Calculated properties

| Compound | Symmetry | Case | Functional | Electronic heat capacity coefficient γ [mJ/(mol K²)] |
|---|---|---|---|---|
| Co4Ni5 | I4/mmm | - | PBEsol+DMFT | 189.99 |
| fluorite-type iron disilicide (FeSi2) | - | +1.5% equibiaxial strain in (111) | PBEsol+DMFT | 9.378 |
| Ta2W2MoN5 (tantalum tungsten molybdenum nitride) | P3m1, #156 | - | PBEsol+DMFT | 10.05 |
| CoNiAs (cobalt nickel arsenide) | P4/nmm, #129 | - | PBEsol+DMFT | 2.496 |
| Ti4N3SO | Cm, #8 | -0.8% equibiaxial strain in (001) | PBEsol+DMFT | 10.683 |
| Nb-Mo-In compound NbMo2In9 | Fmmm, #69 | - | PBEsol+DMFT | 48.30 |
| CaFeC (calcium iron carbide) | P4/nmm, #129 | - | PBEsol+DMFT | 3.957 |
| NiB4 (nickel boride) | R-3m, #166 | +0.8% equibiaxial strain in (0001) | PBEsol+DMFT | 2.005 |